Simulation summary

MgAg2Zn (space group P4/mmm) was studied in GGA-PBEsol, where its unit-cell volume equals 65.09 Å³ and its number of formula units Z equals 1. Within GGA-PBE, CsLu₂S₂I₃ (space group C2/m) is found to have a unit-cell volume of 1201 Å³ and a number of atoms in the cell of 32. AgAuZn₂ (space group P4/mmm) was studied in r²SCAN, where its unit-cell volume equals 62.20 Å³ and its number of formula units Z equals 1. Within PET-OMat-S (machine-learned potential), Li₆AsBi (space group P6̄m2) is found to have a unit-cell volume (Z = 1) of 149.1 Å³. Within r²SCAN, RbNbF₃ (space group Pm3̄m) is found to have a unit-cell volume of 84.65 Å³, a number of formula units Z of 1 and a volume per atom of 16.93 Å³. NaNbO₂ (space group R3̄m) was studied in GGA-PBEsol, where its unit-cell volume (hexagonal axes) equals 130.0 Å³ and its number of formula units Z equals 3. Within r²SCAN, Pb₃Se₄ (space group C2/m) is found to have a unit-cell volume (14 atoms) of 425.9 Å³. Within r²SCAN, NaSr₂Pt₂ (space group Immm) is found to have a unit-cell volume (Z = 2) of 258.6 Å³ and a volume per atom of 25.86 Å³. Co2Pt (space group P-3m1) was studied in r2SCAN+rVV10, where its unit-cell volume (Z = 1) equals 37.33 Å³. Within r²SCAN, SrRh₂Ge₄ (space group P2₁/c) is found to have a unit-cell volume (Z = 4) of 522.8 Å³ and a volume per atom of 18.67 Å³. Si₃GeSn₂ (space group Cm) was studied in GGA-PBEsol, where its unit-cell volume equals 594.8 Å³ and its number of atoms in the cell equals 24. Within r2SCAN+rVV10, GeSeS3 (space group Pbcm) is found to have a unit-cell volume (Z = 4) of 528.2 Å³ and a volume per atom of 26.41 Å³. Within rVV10, In4SeS7 (space group Cm) is found to have a unit-cell volume of 573.6 Å³, a number of atoms in the cell of 24 and a volume per atom of 23.90 Å³. ReCrB₂ (space group Amm2) was studied in r²SCAN, where its unit-cell volume (Z = 2) equals 72.90 Å³. hcp Pt (space group P63/mmc) was studied in EAM (force field), where its unit-cell volume (2 atoms) equals 30.15 Å³ and its volume per atom equals 15.07 Å³. GaAl₂PSb₂ (space group Imm2) was studied in PET-OMat-S+D3(BJ) (machine-learned potential), where its unit-cell volume equals 309.6 Å³ and its number of atoms in the cell equals 12.